Nd3MnGaS7 [P63], at 300 K | r²SCAN | Λ_median of heat-carrying phonons 50 nm | median group velocity of heat-carrying phonons 2.4 km s⁻¹ | median τ of heat-carrying phonons 15 ps
BiCu2O2(PO4) [Pnma, No. 62], evaluated at temperature T = 600 K | r²SCAN | Λ_median of heat-carrying phonons 3.3 nm | median group velocity of heat-carrying phonons 2.0 km s⁻¹ | median τ of heat-carrying phonons 2.3 ps
Zn4MnS5 [P3m1, No. 156], evaluated at temperature T = 300 K | r²SCAN | Λ_median of heat-carrying phonons 270 nm | median group velocity of heat-carrying phonons 2.5 km s⁻¹ | median τ of heat-carrying phonons 96 ps
Sr3Ca3As4P2 [P-62m, No. 189], evaluated at temperature T = 300 K | r²SCAN+rVV10 | Λ_median of heat-carrying phonons 38 nm | median group velocity of heat-carrying phonons 2.7 km s⁻¹ | median τ of heat-carrying phonons 13 ps
laihunite (Fe3Si2O8), evaluated at temperature T = 300 K | r²SCAN+U | Λ_median of heat-carrying phonons 45 nm | median group velocity of heat-carrying phonons 3.7 km s⁻¹ | median τ of heat-carrying phonons 10 ps
RbCrCl3 [C2/c, No. 15], evaluated at temperature T = 300 K | r²SCAN+U+rVV10 | Λ_median of heat-carrying phonons 5.4 nm | median group velocity of heat-carrying phonons 1.7 km s⁻¹ | median τ of heat-carrying phonons 3.0 ps
zirconium dioxide [Pnma, No. 62], evaluated at temperature T = 300 K | r²SCAN | Λ_median of heat-carrying phonons 36 nm | median group velocity of heat-carrying phonons 3.8 km s⁻¹ | median τ of heat-carrying phonons 8.3 ps
orthorhombic silicon disulfide, evaluated at temperature T = 600 K | r²SCAN+rVV10 | Λ_median of heat-carrying phonons 12 nm | median group velocity of heat-carrying phonons 6.6 km s⁻¹ | median τ of heat-carrying phonons 2.0 ps
K3SbS4 [Cmc21], at 300 K | r²SCAN+rVV10 | Λ_median of heat-carrying phonons 1.5 nm | median group velocity of heat-carrying phonons 1.4 km s⁻¹ | median τ of heat-carrying phonons 1.2 ps
CoGa2TiO6 [R3, No. 146], evaluated at temperature T = 600 K | r²SCAN+U | Λ_median of heat-carrying phonons 16 nm | median group velocity of heat-carrying phonons 3.8 km s⁻¹ | median τ of heat-carrying phonons 3.6 ps
K2CoSe2 [Ibam], at 300 K | r²SCAN+rVV10 | Λ_median of heat-carrying phonons 17 nm | median group velocity of heat-carrying phonons 1.7 km s⁻¹ | median τ of heat-carrying phonons 7.9 ps
FeNbTe3 [P21/m, No. 11], evaluated at temperature T = 600 K | r²SCAN+rVV10 | Λ_median of heat-carrying phonons 18 nm | median group velocity of heat-carrying phonons 1.6 km s⁻¹ | median τ of heat-carrying phonons 10 ps
chalcopyrite copper aluminum sulfide [I-42d, No. 122], evaluated at temperature T = 600 K | r²SCAN | Λ_median of heat-carrying phonons 120 nm | median group velocity of heat-carrying phonons 3.1 km s⁻¹ | median τ of heat-carrying phonons 29 ps
GeSi [Pmma, No. 51], evaluated at temperature T = 300 K | r²SCAN | Λ_median of heat-carrying phonons 400 nm | median group velocity of heat-carrying phonons 3.3 km s⁻¹ | median τ of heat-carrying phonons 110 ps
Ta6S [C2/c], at 300 K | r²SCAN | Λ_median of heat-carrying phonons 57 nm | median group velocity of heat-carrying phonons 2.1 km s⁻¹ | median τ of heat-carrying phonons 29 ps
Ba2ScGaO5 [Imma, No. 74], evaluated at temperature T = 300 K | r²SCAN | Λ_median of heat-carrying phonons 25 nm | median group velocity of heat-carrying phonons 2.8 km s⁻¹ | median τ of heat-carrying phonons 7.4 ps
CaSiTeO6 [P312, No. 149], evaluated at temperature T = 300 K | r²SCAN | Λ_median of heat-carrying phonons 47 nm | median group velocity of heat-carrying phonons 3.8 km s⁻¹ | median τ of heat-carrying phonons 11 ps
Sr2TaN3 [C2/c], at 300 K | r²SCAN | Λ_median of heat-carrying phonons 18 nm | median group velocity of heat-carrying phonons 2.2 km s⁻¹ | median τ of heat-carrying phonons 7.3 ps
orthorhombic antiperovskite Ca3SiO [Pnma, No. 62], evaluated at temperature T = 600 K | r²SCAN | Λ_median of heat-carrying phonons 2.0 nm | median group velocity of heat-carrying phonons 2.8 km s⁻¹ | median τ of heat-carrying phonons 0.74 ps
Sm2Be2GeO7 [P-421m, No. 113], evaluated at temperature T = 300 K | r²SCAN | Λ_median of heat-carrying phonons 110 nm | median group velocity of heat-carrying phonons 3.5 km s⁻¹ | median τ of heat-carrying phonons 24 ps
Zn2Sn2SbAs3 [C2, No. 5], evaluated at temperature T = 300 K | r²SCAN+rVV10 | Λ_median of heat-carrying phonons 230 nm | median group velocity of heat-carrying phonons 2.3 km s⁻¹ | median τ of heat-carrying phonons 87 ps
BaLaCuO4 [I4mm, No. 107], evaluated at temperature T = 300 K | r²SCAN | Λ_median of heat-carrying phonons 31 nm | median group velocity of heat-carrying phonons 2.9 km s⁻¹ | median τ of heat-carrying phonons 8.9 ps
Ca2MoO5 [C2, No. 5], evaluated at temperature T = 600 K | r²SCAN | Λ_median of heat-carrying phonons 11 nm | median group velocity of heat-carrying phonons 3.0 km s⁻¹ | median τ of heat-carrying phonons 3.3 ps
Sr3In(BO3)3 [R-3], at 300 K | r²SCAN | Λ_median of heat-carrying phonons 17 nm | median group velocity of heat-carrying phonons 2.9 km s⁻¹ | median τ of heat-carrying phonons 4.9 ps